Calculations on K$_3$AlGa$_2$Sb$_3$H$_3$ in Cm with MACE-MPA-0+D3(BJ) (machine-learned potential) yield a unit cell volume (Z = 2) of 592.3 Å³.

Calculations on GdU$_2$SbO$_4$ in P4/mmm with DFT-r2SCAN yield a unit cell volume of 136.8 Å³, a number of atoms in the cell of 8 and a volume per atom of 17.10 Å³.

With DFT-PBE, we obtain for Zr$_4$CN$_3$ in Cmmm a unit cell volume (Z = 2) of 198.1 Å³.

With rev-vdW-DF2, we obtain for TaNb3S8 in Imm2 a unit cell volume (24 atoms) of 453.7 Å³.

Calculations on AuSn$_2$Sb$_2$ in C222 with PET-OMat-S (machine-learned potential) yield a unit cell volume (Z = 4) of 535.1 Å³ and a volume per atom of 26.75 Å³.

Calculations on Pd$_3$C in P6$_3$22 with DFT-r2SCAN yield a unit cell volume (Z = 2) of 105.2 Å³.

Calculations on WSi$_8$ in I4/mmm with SG4 yield a unit cell volume of 245.6 Å³, a number of atoms in the cell of 18 and a volume per atom of 13.64 Å³.

With DFT-r2SCAN, we obtain for weberite-type Gd$_3$NbO$_7$ in Cmcm a unit cell volume (Z = 4) of 600.6 Å³.

With MACE-MPA-0 (machine-learned potential), we obtain for high-pressure hexagonal Li$_2$CO$_3$ a unit cell volume (12 atoms) of 101.8 Å³ and a volume per atom of 8.481 Å³.

With DFT-r2SCAN, we obtain for TiBe$_6$ in I4/mmm a unit cell volume (14 atoms) of 128.8 Å³.

With MACE-MPA-0 (machine-learned potential), we obtain for Ga$_2$NP in P3m1 a unit cell volume (4 atoms) of 64.39 Å³ and a volume per atom of 16.10 Å³.

With DFT-r2SCAN, we obtain for CsErZnSe$_3$ in Cmcm a unit cell volume (Z = 4) of 721.0 Å³.